Calculated properties

With PET-OMat-S+D3(BJ) (machine-learned potential), we obtain for Ga2Al5P7 [R3m] a unit cell volume (hexagonal axes) of 849.8 Å³, a number of formula units Z of 3 and a volume per atom of 20.23 Å³.

With PBE, we obtain for tetragonal rutile tin(IV) oxide a unit cell volume of 74.98 Å³, a number of formula units Z of 2 and a volume per atom of 12.50 Å³.

Calculations on HfZr$_{2}$NbO$_{8}$ [P$\bar{4}$m2] with PBEsol yield a unit cell volume of 129.9 Å³ and a number of formula units Z of 1.

With PBEsol, we obtain for B$_{3}$AlIn$_{2}$N$_{6}$ [P31m] a unit cell volume (Z = 1) of 115.3 Å³.

Calculations on Ba$_{2}$Ta$_{15}$O$_{32}$ [R$\bar{3}$] with PBEsol yield a unit cell volume (hexagonal axes) of 1854 Å³ and a number of atoms in the cell of 147.

With PBEsol, we obtain for Ce$_{3}$In [Pm$\bar{3}$m] a unit cell volume (Z = 1) of 103.5 Å³ and a volume per atom of 25.88 Å³.

Calculations on MgBePb$_{2}$As$_{4}$ [I$\bar{4}$] with HISS yield a unit cell volume (16 atoms) of 408.9 Å³.

With MACE-MPA-0 (machine-learned potential), we obtain for A15 V$_{3}$Pt a unit cell volume (Z = 2) of 111.1 Å³.

With HSE06, we obtain for KLiZnS$_{2}$ [I$\bar{4}$m2] a unit cell volume (Z = 2) of 208.8 Å³.

Calculations on Y2Pt3PdZn2 [P3m1] with N12 yield a unit cell volume (Z = 1) of 146.2 Å³.

With PBE, we obtain for Ni3Si [Pm-3m] a unit cell volume (4 atoms) of 43.09 Å³.

With SevenNet-0 (machine-learned potential), we obtain for CuCoS$_{2}$ [P2$_{1}$/m] a unit cell volume of 132.7 Å³ and a number of formula units Z of 2.

With r²SCAN+rVV10, we obtain for CdMoBr6 [P312] a unit cell volume of 234.2 Å³ and a number of formula units Z of 1.

Calculations on L12 LaSn3 [Pm-3m] with PBEsol yield a unit cell volume (4 atoms) of 106.0 Å³ and a volume per atom of 26.51 Å³.

Calculations on ZrTa$_{4}$C$_{5}$ [R$\bar{3}$m] with MACE-MPA-0 (machine-learned potential) yield a unit cell volume (hexagonal axes, Z = 3) of 344.5 Å³.

With r2SCAN, we obtain for TaMnFe [Imma] a unit cell volume of 151.6 Å³, a number of formula units Z of 4 and a volume per atom of 12.64 Å³.

Calculations on Ga$_{2}$PAs [P4/mmm] with GFN1-xTB (tight binding) yield a unit cell volume of 75.78 Å³, a number of atoms in the cell of 4 and a volume per atom of 18.94 Å³.

Calculations on Sb2TeSe2 [C2/m] with BEEF-vdW yield a unit cell volume of 630.9 Å³, a number of formula units Z of 4 and a volume per atom of 31.55 Å³.

Calculations on MgLaNO [Pmc2$_{1}$] with MACE-MPA-0 (machine-learned potential) yield a unit cell volume of 133.8 Å³ and a number of formula units Z of 2.

With PBEsol, we obtain for BaPb$_{3}$Ga$_{4}$O$_{10}$ [P1] a unit cell volume (18 atoms) of 274.8 Å³ and a volume per atom of 15.27 Å³.

Calculations on Ba$_{11}$VO$_{13}$ [P4/mmm] with r²SCAN+U yield a unit cell volume of 491.0 Å³ and a number of formula units Z of 1.

With SevenNet-l3i5 (machine-learned potential), we obtain for NaGaGeO$_{4}$ [I$\bar{4}$] a unit cell volume (Z = 2) of 208.7 Å³.

Calculations on CaNiBN [P4/nmm] with r2SCAN yield a unit cell volume of 93.20 Å³ and a number of formula units Z of 2.

Calculations on Hf$_{5}$Zn$_{2}$Al [I4/mmm] with HSE06 yield a unit cell volume of 310.4 Å³ and a number of formula units Z of 2.

Calculations on NaLuAu2Cl6 [P-1] with r2SCAN yield a unit cell volume (Z = 1) of 271.8 Å³ and a volume per atom of 27.18 Å³.

With PBE, we obtain for 4H-Ag [P63/mmc] a unit cell volume (4 atoms) of 71.45 Å³.

With PBE, we obtain for germanium-IV a unit cell volume (16 atoms) of 354.8 Å³ and a volume per atom of 22.18 Å³.

Calculations on MoWPt4Si6 [Pm] with r2SCAN yield a unit cell volume of 177.0 Å³, a number of atoms in the cell of 12 and a volume per atom of 14.75 Å³.

Calculations on BiIn$_{3}$SeTe$_{5}$ [Cm] with r²SCAN+D3(BJ)-ATM yield a unit cell volume (Z = 2) of 617.7 Å³.

Calculations on Ti$_{2}$Si$_{3}$C$_{5}$ [I$\bar{4}$m2] with BEEF-vdW yield a unit cell volume (20 atoms) of 231.1 Å³.

With SevenNet-0 (machine-learned potential), we obtain for NaIO2Br2 [Cmcm] (remark: doubtful: it relaxed to a cell whose proportions differ from the given one's by over 8%) a unit cell volume of 660.7 Å³ and a number of atoms in the cell of 24.

With PBEsol, we obtain for YLiSi [P$\bar{6}$2m] a unit cell volume (Z = 3) of 175.4 Å³.